Calculated properties

formula  symmetry  theory  result
Zr3Si3N8  P-6  MACE-MPA-0+D3(BJ) (machine-learned potential)  cell volume 183.8 Å³; number of formula units Z 1; volume per atom 13.13 Å³
MnRhSb6  C2/m, no. 12  DFT-r2SCAN  unit cell volume (32 atoms) 833.6 Å³
Zn2LaBiO6  R-3, no. 148  PET-OMat-S (machine-learned potential)  volume of the conventional unit cell (hexagonal axes, 30 atoms) 442.9 Å³
Sr4Fe3SnO12  Im-3  DFT-PBE  volume of the conventional unit cell 491.2 Å³; number of formula units Z 2
rhenium  Cmcm, no. 63  PET-OMat-S (machine-learned potential)  cell volume V 60.16 Å³; number of atoms in the cell 4
Sc2MgZn3  P4/mmm, no. 123  DFT-r2SCAN  volume of the conventional unit cell 108.5 Å³; number of formula units Z 1
Ag5In2O6  P-31m, no. 162  DFT-r2SCAN  unit cell volume 184.0 Å³; number of atoms in the cell 13
mercury polonide  F-43m, no. 216  r2SCAN+rVV10  unit cell volume 304.0 Å³; number of formula units Z 4; volume per atom 38.00 Å³
Na3Mg2UTe6  C2/m, no. 12  r2SCAN+rVV10  unit cell volume (Z = 2) 706.1 Å³
Cu2InAlO4  P2/m, no. 10  PBEsol+D3(BJ)  unit-cell volume (8 atoms) 92.39 Å³
Ag2CuSbS4  I-42m, no. 121  DFT-HSE06  cell volume (16 atoms) 364.4 Å³
OsAlO4  P21/c, no. 14  DFT-PBEsol  unit-cell volume 117.6 Å³; number of atoms in the cell 12
Ru6Ge2Si  P-6  DFT-PBEsol  conventional cell volume (Z = 1) 124.6 Å³
Sc3InN4  I4/mmm, no. 139  DFT-PBE  volume of the conventional unit cell 190.2 Å³; number of formula units Z 2
BaLaNSe  Pca21  DFT-r2SCAN  unit-cell volume (Z = 4) 486.7 Å³; volume per atom 30.42 Å³
Ta2HfVC3  P1, no. 1  DFT-r2SCAN  cell volume V 86.06 Å³; number of formula units Z 1
V2WSi2  P4/mbm  DFT-r2SCAN  volume of the conventional unit cell (Z = 2) 133.6 Å³
FePd6Co  P4/mmm, no. 123  DFT-PBEsol  conventional cell volume (8 atoms) 110.7 Å³; volume per atom 13.84 Å³
K3GdF6  P21/c, no. 14  rev-vdW-DF2  cell volume 380.0 Å³; number of formula units Z 2
Ru3Ga  C2/m  DFT-r2SCAN  unit cell volume (Z = 4) 217.9 Å³
trinickel boride  Pnma, no. 62  DFT-r2SCAN  unit-cell volume 146.6 Å³; number of formula units Z 4
CdHgS2  P3m1, no. 156  PET-OMat-S (machine-learned potential)  volume of the conventional unit cell (8 atoms) 212.6 Å³
Y2FeAl2Ga4  I4/mmm, no. 139  DFT-PBEsol  volume of the conventional unit cell (Z = 2) 316.0 Å³
CoAu3Cu2Sn6  C2/m  r2SCAN+rVV10  conventional cell volume 479.6 Å³; number of formula units Z 2; volume per atom 19.98 Å³